Computed values

At the r²SCAN+U level, rhombohedral Li3Co4O8 (R-3m) shows an electron mass (in the ab plane) of 7.2 m_e.